Computed values

r2SCAN gives the Mn_Mg defect in MgScZr₂C (P4/mmm, tetragonal) (1 in 8) a density of states within about 0.4 eV of the Fermi level of 0.599 states/eV per atom, a spin polarisation near the Fermi level of -2.91 %, a net spin moment of the cell of 3.707 μB and a largest spin moment on one atom of 4.437 μB.
r2SCAN+D3(BJ) gives TaS₂ (tantalum disulfide) (R-3m, rhombohedral) a density of states within about 0.4 eV of the Fermi level of 0.435 states/eV per atom, a shear modulus (Hill average) of 26.42 GPa, a Young's modulus (Hill average) of 66.97 GPa, an elastic constant C11 of 170.9 GPa, an elastic constant C12 of 43.38 GPa and an elastic constant C13 of 10.23 GPa.
BEEF-vdW gives LaPd₂PtAuAg (Cm, monoclinic) a density of states within about 0.4 eV of the Fermi level of 0.530 states/eV per atom and an energy of mixing from LaPd2Pt2Ag and LaPd2Au2Ag in the Imm2 structure of 0.379 meV/atom.
PBEsol predicts that a neutral C vacancy in WMoC (P-3m1) (24-atom cell) has a density of states within about 0.4 eV of the Fermi level of 0.481 states/eV per atom.
MS1 gives the neutral Va_Pd defect (site 1 of 2) in Pd₃Au₁₂In (P4/mmm, tetragonal) (32-atom cell) a density of states within about 0.4 eV of the Fermi level of 0.326 states/eV per atom.
PBEsol gives the Os_Fe defect in Ru₃FeGa₂ (P4/mmm, tetragonal) (1 in 4) a density of states within about 0.4 eV of the Fermi level of 0.789 states/eV per atom, a spin polarisation near the Fermi level of 1.53 %, a net spin moment of the cell of 1.342 μB and a largest spin moment on one atom of 2.572 μB.
r2SCAN+D3(BJ) gives ordered Sn₀.₅Ge₀.₅SSe₀.₅Te₀.₅ (P1, triclinic) a density of states within about 0.4 eV of the Fermi level of 0.135 states/eV per atom and an energy of mixing from Ge2S2SeTe and Sn2S2SeTe in the Pm structure of 22.45 meV/atom.
HSE12 gives IrCuZn6 (Pmm2) a density of states within about 0.4 eV of the Fermi level of 0.223 states/eV per atom.
optB88-vdW predicts that the Se_N defect in Hf₆N₂O (P-31m, trigonal) (1 in 6) has a density of states within about 0.4 eV of the Fermi level of 0.627 states/eV per atom.
r2SCAN gives VMoCu₁₄ (Imm2, orthorhombic) a density of states within about 0.4 eV of the Fermi level of 0.532 states/eV per atom, a spin polarisation near the Fermi level of 9.64 % and a largest spin moment on one atom of 2.014 μB.
vdW-DF3-opt1 predicts that LaAuAl (Imm2) has a density of states within about 0.4 eV of the Fermi level of 0.658 states/eV per atom.
r2SCAN+D3(BJ) predicts that Pt₃TaTeSe₇ (Pm, monoclinic) has a density of states within about 0.4 eV of the Fermi level of 0.353 states/eV per atom.
r2SCAN+rVV10 predicts that A15 V₃Co has a density of states within about 0.4 eV of the Fermi level of 0.925 states/eV per atom.
r2SCAN predicts that the La_Ta defect in Ta₃Sn (Pm-3n, cubic) (1 in 24) has a density of states within about 0.4 eV of the Fermi level of 0.866 states/eV per atom.
r2SCAN gives the N_C defect in Hf₂TlC MAX phase (1 in 8) a density of states within about 0.4 eV of the Fermi level of 0.248 states/eV per atom.
r2SCAN+SOC predicts that HfRuGe (Pnma, orthorhombic) (-0.5% biaxial strain in the (100) plane) has a density of states within about 0.4 eV of the Fermi level of 0.358 states/eV per atom.
PBEsol predicts that Pt₂Ag₅Au₅ (Pmmm, orthorhombic) (+2% uniaxial strain along [010]) has a density of states within about 0.4 eV of the Fermi level of 0.381 states/eV per atom, an energy relative to the unstrained cell of 1.814 meV/atom and a uniaxial stress, positive in tension of 1.765 GPa.
BEEF-vdW predicts that the Ta_Y defect in BaY₂S₃ (P-3m1, trigonal) (1 in 8) has a density of states within about 0.4 eV of the Fermi level of 0.405 states/eV per atom.
PBEsol predicts that the B_N defect (next to 3 Hf and 3 Nb) in HfNbN₂ (P-6m2, hexagonal) (1 in 24) has a density of states within about 0.4 eV of the Fermi level of 0.293 states/eV per atom.
PBEsol gives the As_In defect in alpha′-Ag₃In (Pm-3m, cubic) (1 in 8) a density of states within about 0.4 eV of the Fermi level of 0.328 states/eV per atom.
rev-vdW-DF2 predicts that HfTiMoSi₆ (P2, monoclinic) has a density of states within about 0.4 eV of the Fermi level of 0.288 states/eV per atom.
r2SCAN+rVV10 gives Mn substituting for Mg in MgYAu2 (P63/mmc) (1 in 8) a density of states within about 0.4 eV of the Fermi level of 0.504 states/eV per atom, a spin polarisation near the Fermi level of 0.22 %, a net spin moment of the cell of 3.747 μB and a largest spin moment on one atom of 4.333 μB.
r2SCAN-L gives Bi substituting for Ir in Sc2Ir2O7 (Fd-3m) (1 in 8) a density of states within about 0.4 eV of the Fermi level of 0.390 states/eV per atom.
HSE06+D3(BJ) predicts that Ta2Mo2S7Te (P3m1) (-0.5% uniaxial strain along [1-100]) has a density of states within about 0.4 eV of the Fermi level of 0.270 states/eV per atom.